{"compound": "amorphous Nb₂O₅-TiO₂-BaO-SiO₂ (25.5 mol% TiO₂, 18.4 mol% BaO and 14.2 mol% SiO₂, balance Nb₂O₅)", "method": "r2SCAN+rVV10", "remark": "a learned potential made the glass", "Cahill-Pohl minimum thermal conductivity at 300 K [W/(m K)]": 0.84, "Cahill-Pohl minimum thermal conductivity at high temperature [W/(m K)]": 0.92, "longitudinal speed of sound [km/s]": 4.73, "transverse speed of sound [km/s]": 2.55}
{"compound": "C₄H₅N₃BrCl", "space_group": "P1̄", "method": "r2SCAN+rVV10", "electrons per atom (filled shells, C 2p)": 2.3, "band centre from the valence band top (filled shells, C 2p) [eV]": -5.95, "electrons per atom (filled shells, H 1s)": 0.5, "band centre from the valence band top (filled shells, H 1s) [eV]": -7.19, "electrons per atom (filled shells, N 2p)": 3.5, "band centre from the valence band top (filled shells, N 2p) [eV]": -5.41}